Computed values

crystal  space group  case  theory  remark  result
Pt3B2  No. 74  -  r2SCAN  -  E_f -0.12 eV/atom
Y6PtP2S3  No. 12  -  r2SCAN  metallic, and in good metals electrons carry most of the heat  B/G ratio 1.71; longitudinal sound velocity 5.33 km s⁻¹; transverse sound velocity 3.06 km s⁻¹; average sound velocity 3.40 km s⁻¹; Debye temperature 359 K; κph,min 0.80 W/m·K
BaPtIn4  No. 51  -  r2SCAN  -  interband part of Im ε(ω) at a photon energy of 3 eV 12; interband part of Im ε(ω) at a photon energy of 5 eV 4.9
211 MAX phase Hf2AlC(0001) slab  -  -  RPBE  -  RPBE-calculated oxygen adsorption energy ΔE_O* -3.17 eV; RPBE-calculated carbon adsorption energy ΔE_C* 1.43 eV; carbon adsorption energy minus oxygen adsorption energy calculated with the RPBE functional 4.60 eV
TaGeAs  No. 129  -  r2SCAN  -  occupied As 4s band centre relative to EF -11.63 eV; number of electrons in occupied 4p states per As atom 3.5; occupied As 4p band centre relative to EF -3.91 eV
P-4m2 CdZnTe2(112) [zincblende (110)] deposited on P-3m1 PtS2(0001)  -  -  r2SCAN+rVV10  -  W_sep 0.217 J m-2; minimum interfacial distance 3.41 angstrom; interface dipole barrier -0.230 eV
IrTaO4  No. 109  -  LDA  doubtful: it includes the strain energy of another functional's geometry  E_f -2.22 eV/atom
β-Ti6Sn5  -  -  r2SCAN  -  electronic density of states N(EF) with SO coupling 0.65 per eV per atom
NaLaNb2O7  I-4m2  -  r2SCAN  -  mean atomic volume 14.7 Å^3/atom
Pb2CdS3  No. 71  -  SevenNet-l3i5 (machine-learned potential)  -  lowest zone-center optical phonon frequency (negative if imaginary) -46.89 cm^-1
SbSe2  P-3m1  sheet, 2 layers  vdW-DF2  -  work function Φ 6.03 eV
Pd5PtZn6  No. 71  -  r2SCAN  elastically unstable  elastic modulus c11 270 GPa; elastic modulus c12 136 GPa; elastic modulus c13 83.0 GPa; elastic modulus c22 244 GPa; elastic modulus c23 136 GPa; elastic modulus c33 267 GPa